1. ZrSi2O6 (C2/c): G0W0 with the Bethe-Salpeter equation (from r2SCAN) lowest zero-momentum exciton energy EX (G0W0/BSE) 6.66 eV, calculated exciton binding energy included in the optical gap 1.83 eV